Computed values

[r2SCAN+U+rVV10] monoclinic Rb2NaVI6 [C2/m]: cell volume V = 789.8 Å³, number of atoms in the cell = 20
[GGA-PBE] rhombohedral FeNiTi2O6 [R3]: unit-cell volume (hexagonal axes) = 312.2 Å³, number of formula units Z = 3, volume per atom = 10.41 Å³
[r²SCAN] PdHf2O5 [P4/mbm]: unit cell volume = 211.2 Å³, number of formula units Z = 2, volume per atom = 13.20 Å³
[GGA-PBEsol] SrCaCd4Bi4 [P2/m]: unit cell volume = 306.9 Å³, number of formula units Z = 1
[PET-MAD-S 1.6 (machine-learned potential)] CaPd2Au4 [I4/mmm]: cell volume = 262.4 Å³, number of formula units Z = 2, volume per atom = 18.74 Å³
[DFT-LDA] trigonal Ga3PSb2 [P3m1]: unit-cell volume = 150.2 Å³, number of atoms in the cell = 6
[HSE] tetragonal CaNdAlO4 [I4mm]: volume of the unit cell = 163.7 Å³, number of formula units Z = 2, volume per atom = 11.69 Å³
[r2SCAN+U] tetragonal MnSn2O6 [P-42_1m]: unit cell volume (18 atoms) = 200.5 Å³
[GGA-PBE] hexagonal TaVN2 [P-6m2]: unit cell volume (4 atoms) = 39.53 Å³
[HSE] LiLu3O5 [C2]: unit cell volume (Z = 8) = 941.0 Å³
[GGA-PBEsol] orthorhombic ZrTa [Cmmm]: unit cell volume (4 atoms) = 77.75 Å³
[SevenNet-0+D3(BJ) (machine-learned potential)] GeBi2 [Pbam]: volume of the conventional unit cell = 746.3 Å³, number of atoms in the cell = 24
[HSE] hexagonal lanthanum chloride [P6_3/mmc]: cell volume = 195.5 Å³, number of atoms in the cell = 8, volume per atom = 24.43 Å³
[GGA-PBEsol] Ca3HfMn2O9 [P-3m1]: volume of the conventional unit cell = 167.9 Å³, number of formula units Z = 1
[DFT-LDA] CsCl-type YCu: unit-cell volume (Z = 1) = 38.57 Å³, volume per atom = 19.29 Å³
[r²SCAN] Ba3YN3 [P1]: cell volume V (Z = 8) = 1518 Å³